Calculated properties

Q: What does r²SCAN+rVV10 give for Ba6Pd2I3Br (No. 12)?
A: The mean net atomic charge of Ba from Bader analysis is 1.22 e, the mean net atomic charge of Pd from Bader analysis is -1.88 e, the mean net atomic charge of I from Bader analysis is -0.88 e and the mean net atomic charge of Br from Bader analysis is -0.90 e.

Q: What does r²SCAN+U give for FeAsO4 (No. 74)?
A: The mean net atomic charge of Fe from Bader analysis is 2.02 e, the mean net atomic charge of As from Bader analysis is 2.85 e and the mean net atomic charge of O from Bader analysis is -1.22 e.